Calculated properties

When monoclinic RbBaInAs$_{2}$ (No. 12) is calculated with r²SCAN+rVV10, the unit cell volume is 698.4 Å³ and the number of atoms in the cell is 20. When orthorhombic Co$_{3}$PdB$_{2}$ (No. 42) is calculated with GGA-PBEsol, the unit cell volume (24 atoms) is 220.6 Å³ and the volume per atom is 9.193 Å³. We ran AM05 on tetragonal Mg$_{3}$Ag$_{2}$P$_{2}$S (No. 123) and found that its unit cell volume (Z = 1) is 143.6 Å³. When rhombohedral Nb$_{2}$Mo$_{5}$ (No. 166) is calculated with r²SCAN, the unit cell volume (hexagonal axes, Z = 3) is 341.6 Å³. When tetragonal ordered MgS$_{0.5}$Se$_{0.5}$ (No. 141) is calculated with PET-OMat-S (machine-learned potential), the unit cell volume is 309.9 Å³ and the number of atoms in the cell is 16. When monoclinic ordered SrZn$_{0.5}$Cd$_{1.5}$SnSi (No. 5) is calculated with r²SCAN, the unit cell volume is 490.5 Å³ and the number of atoms in the cell is 20. We ran GGA-PBE on trigonal Al$_{2}$PAs (No. 156) and found that its unit cell volume is 88.60 Å³ and its number of formula units Z is 1. When rhombohedral HgCd$_{3}$S$_{2}$Se$_{2}$ (No. 160) is calculated with optB86b-vdW, the unit cell volume (hexagonal axes) is 657.5 Å³, the number of formula units Z is 3 and the volume per atom is 27.39 Å³. We ran DFT-LDA on cubic NbS (No. 221) and found that its unit cell volume (Z = 3) is 107.0 Å³. We ran SCAN+rVV10 on rhombohedral Sc$_{2}$ZnAl$_{3}$ (No. 166) and found that its unit cell volume (hexagonal axes, Z = 3) is 313.0 Å³. We ran r²SCAN on orthorhombic LaInO$_{3}$ (No. 74) and found that its unit cell volume (20 atoms) is 283.4 Å³. We ran HISS on orthorhombic CdZnTe$_{2}$ (No. 25) and found that its unit cell volume is 378.2 Å³, its number of formula units Z is 3 and its volume per atom is 31.52 Å³.